{"compound": "LaSb3O9", "space_group": "Cmcm", "system": "at 600 K", "method": "r²SCAN", "frequency below which heat is carried in 100 nm grains (50%) [cm-1]": 82, "frequency below which heat is carried in 100 nm grains (90%) [cm-1]": 288}
{"compound": "CrSbSe3", "space_group": "Pnma", "system": "at 300 K", "method": "r2SCAN+rVV10", "frequency below which heat is carried in 100 nm grains (50%) [cm-1]": 63, "frequency below which heat is carried in 100 nm grains (90%) [cm-1]": 133}
{"compound": "trigonal YGaIrO6", "space_group": "P-31c", "system": "T = 300 K", "method": "r²SCAN", "frequency below which heat is carried in 100 nm grains (50%) [cm-1]": 75, "frequency below which heat is carried in 100 nm grains (90%) [cm-1]": 171}
{"compound": "trigonal BaSn(PO4)2", "space_group": "P-3", "system": "T = 600 K", "method": "r²SCAN", "frequency below which heat is carried in 100 nm grains (50%) [cm-1]": 68, "frequency below which heat is carried in 100 nm grains (90%) [cm-1]": 375}
{"compound": "monoclinic BaSrCa2Te4", "space_group": "P2/m", "system": "T = 600 K", "method": "r2SCAN+rVV10", "frequency below which heat is carried in 100 nm grains (50%) [cm-1]": 51, "frequency below which heat is carried in 100 nm grains (90%) [cm-1]": 93}
{"compound": "monoclinic BaVS3", "space_group": "Cc", "system": "T = 600 K", "method": "r²SCAN", "frequency below which heat is carried in 100 nm grains (50%) [cm-1]": 46, "frequency below which heat is carried in 100 nm grains (90%) [cm-1]": 282}
{"compound": "rhombohedral RbHoSe2", "space_group": "R-3m", "system": "T = 600 K", "method": "r2SCAN+rVV10", "frequency below which heat is carried in 100 nm grains (50%) [cm-1]": 56, "frequency below which heat is carried in 100 nm grains (90%) [cm-1]": 110}
{"compound": "monoclinic K2LiBO3", "space_group": "C2", "system": "T = 300 K", "method": "r²SCAN", "frequency below which heat is carried in 100 nm grains (50%) [cm-1]": 62, "frequency below which heat is carried in 100 nm grains (90%) [cm-1]": 190}
{"compound": "tetragonal Zn2PdO4", "space_group": "P4_122", "system": "T = 300 K", "method": "r²SCAN", "frequency below which heat is carried in 100 nm grains (50%) [cm-1]": 73, "frequency below which heat is carried in 100 nm grains (90%) [cm-1]": 143}
{"compound": "monoclinic Tl2Ag2US4", "space_group": "C2/m", "system": "T = 300 K", "method": "r²SCAN", "frequency below which heat is carried in 100 nm grains (50%) [cm-1]": 33, "frequency below which heat is carried in 100 nm grains (90%) [cm-1]": 188}
{"compound": "CaMg3O4", "space_group": "Cmmm", "system": "at 600 K", "method": "r²SCAN", "frequency below which heat is carried in 100 nm grains (50%) [cm-1]": 165, "frequency below which heat is carried in 100 nm grains (90%) [cm-1]": 399}
{"compound": "orthorhombic BiCu2O2(PO4)", "space_group": "Pnma", "system": "T = 300 K", "method": "r²SCAN", "frequency below which heat is carried in 100 nm grains (50%) [cm-1]": 81, "frequency below which heat is carried in 100 nm grains (90%) [cm-1]": 349}
{"compound": "monoclinic LuBiO4", "space_group": "C2/c", "system": "T = 600 K", "method": "r²SCAN", "frequency below which heat is carried in 100 nm grains (50%) [cm-1]": 70, "frequency below which heat is carried in 100 nm grains (90%) [cm-1]": 358}
{"compound": "cubic CuAlCr4Te8", "space_group": "F-43m", "system": "T = 600 K", "method": "r2SCAN+rVV10", "frequency below which heat is carried in 100 nm grains (50%) [cm-1]": 46, "frequency below which heat is carried in 100 nm grains (90%) [cm-1]": 89}
{"compound": "rhombohedral NaSr3Be3(BO3)3F4", "space_group": "R3m", "system": "T = 300 K", "method": "r²SCAN", "frequency below which heat is carried in 100 nm grains (50%) [cm-1]": 63, "frequency below which heat is carried in 100 nm grains (90%) [cm-1]": 395}
{"compound": "orthorhombic NiMnO2(OH)", "space_group": "Cmc2_1", "system": "T = 600 K", "method": "r2SCAN+U", "frequency below which heat is carried in 100 nm grains (50%) [cm-1]": 131, "frequency below which heat is carried in 100 nm grains (90%) [cm-1]": 292}
{"compound": "HT-clinoenstatite MgSiO3", "system": "T = 300 K", "method": "r²SCAN", "frequency below which heat is carried in 100 nm grains (50%) [cm-1]": 126, "frequency below which heat is carried in 100 nm grains (90%) [cm-1]": 374}
{"compound": "smithsonite (ZnCO3)", "space_group": "R-3c", "system": "at 600 K", "method": "r²SCAN", "frequency below which heat is carried in 100 nm grains (50%) [cm-1]": 104, "frequency below which heat is carried in 100 nm grains (90%) [cm-1]": 325}
{"compound": "PtSe2F", "space_group": "P-1", "system": "at 600 K", "method": "r2SCAN+rVV10", "frequency below which heat is carried in 100 nm grains (50%) [cm-1]": 49, "frequency below which heat is carried in 100 nm grains (90%) [cm-1]": 123}
{"compound": "BaLa2Se4", "space_group": "I-42d", "system": "at 600 K", "method": "r2SCAN+rVV10", "frequency below which heat is carried in 100 nm grains (50%) [cm-1]": 46, "frequency below which heat is carried in 100 nm grains (90%) [cm-1]": 128}
{"compound": "cubic BaZr3O4F6", "space_group": "Fm-3m", "system": "T = 300 K", "method": "r²SCAN", "frequency below which heat is carried in 100 nm grains (50%) [cm-1]": 69, "frequency below which heat is carried in 100 nm grains (90%) [cm-1]": 242}
{"compound": "tetragonal B2AsP", "space_group": "P-4m2", "system": "T = 600 K", "method": "r²SCAN", "frequency below which heat is carried in 100 nm grains (50%) [cm-1]": 192, "frequency below which heat is carried in 100 nm grains (90%) [cm-1]": 317}
{"compound": "monoclinic Pt2SnSe6", "space_group": "C2/m", "system": "T = 600 K", "method": "r2SCAN+rVV10", "frequency below which heat is carried in 100 nm grains (50%) [cm-1]": 66, "frequency below which heat is carried in 100 nm grains (90%) [cm-1]": 117}
{"compound": "orthorhombic ordered Ba0.5Sr1.5Ge", "space_group": "Pmc2_1", "system": "T = 300 K", "method": "r²SCAN", "frequency below which heat is carried in 100 nm grains (50%) [cm-1]": 39, "frequency below which heat is carried in 100 nm grains (90%) [cm-1]": 112}